According to isotropic Eliashberg theory in r²SCAN, LiCuBe6Al (#109) has a Tc obtained from the isotropic Eliashberg equations with the r²SCAN functional of 0.6 K.
At the isotropic Eliashberg theory in r²SCAN level, TaPt3 (Pmmn) shows a Tc obtained from the isotropic Eliashberg equations with the r²SCAN functional of 0.5 K.